Simulation summary

Within PET-OMAD-S (machine-learned potential), HgZnSe2 (space group P3m1) is found to have a unit cell volume of 101.7 Å³ and a number of atoms in the cell of 4.
Within r2SCAN+rVV10, AgSn15Te16 (space group Im-3m) is found to have a cell volume (64 atoms) of 1989 Å³.
Within PET-OMAD-S (machine-learned potential), cubic PtBi2 is found to have a cell volume V of 303.3 Å³, a number of atoms in the cell of 12 and a volume per atom of 25.27 Å³.
Within r2SCAN, AlInWO6 (space group P312, #149) is found to have a conventional cell volume of 94.51 Å³, a number of formula units Z of 1 and a volume per atom of 10.50 Å³.